Calculated properties

rhombohedral GaTiCl6 in R3
functional: rVV10
remark: another spin order may be lower
magnetic moment per formula unit: 1.00 μB

tetragonal Ni4ScGe2 in P42/mnm
functional: DFT-r2SCAN
magnetic moment per formula unit: 0.00 μB

triclinic W2CuBiO8 in P-1
functional: r2SCAN+rVV10
magnetic moment per formula unit: 0.00 μB

Fe6InSi in P4/mmm
functional: PBEsol+SOC
remark: another spin order may be lower
magnetic moment per formula unit: 11.28 μB

tetragonal TaLaNaKO5 in P4/nmm
functional: DFT-r2SCAN
magnetic moment per formula unit: 0.00 μB

rhombohedral CrScSr3O6 in R-3c
functional: DFT-r2SCAN
magnetic moment per formula unit: 0.00 μB

tetragonal strontium magnesium molybdate
functional: r2SCAN+U
magnetic moment per formula unit: 0.00 μB

monoclinic Ge4Te3S in P2/c
functional: r2SCAN+rVV10
magnetic moment per formula unit: 0.00 μB

LiZnP in F-43m
functional: DFT-r2SCAN
magnetic moment per formula unit: 0.00 μB

NaCl-type neptunium monotelluride
functional: OFR2
remark: other calculations of this phase find no net moment
magnetic moment per formula unit: 4.39 μB

CoNiCu2 in Imm2
functional: DFT-PBE
remark: another spin order may be lower
magnetic moment per formula unit: 1.97 μB

HfCrN2 in P4/mmm
functional: DFT-PBE
remark: another spin order may be lower
magnetic moment per formula unit: 2.87 μB